Calculations on the Mg-V-Fe compound MgVFe4 (F-43m) with r²SCAN yield a bulk modulus of 121 GPa.
Calculations on Ba8Pt3Ag2 (C2/m) with r²SCAN yield a bulk modulus of 20 GPa.
With r²SCAN+rVV10, we obtain for the Li-Be-Bi compound LiBeBi (P63mc) a bulk modulus of 51 GPa.
Calculations on InS (indium sulfide) (R3m) with r²SCAN+rVV10 yield a bulk modulus of 31 GPa.
With rVV10, we obtain for C6H12N2S4 (P-1) a bulk modulus of 19 GPa.
With r²SCAN+rVV10, we obtain for LiSr2CuAs2 (lithium strontium copper arsenide) (Pmmn) a bulk modulus of 53 GPa.
Calculations on Y2MnFeGe2C (Cm) with r²SCAN yield a bulk modulus of 98 GPa.
With r²SCAN, we obtain for YbHgSn (P63mc) a bulk modulus of 54 GPa.
Calculations on Mg2VO4 (I41/amd) with r²SCAN+U yield a bulk modulus of 169 GPa.
Calculations on NaLaSe2 (sodium lanthanum selenide) (P-3m1) with GGA-PBEsol yield a bulk modulus of 33 GPa.
With r²SCAN, we obtain for Y4NS3 (Cmmm) a bulk modulus of 106 GPa.
Calculations on Cr2OsO6 (P42/mnm) with r²SCAN yield a bulk modulus of 242 GPa.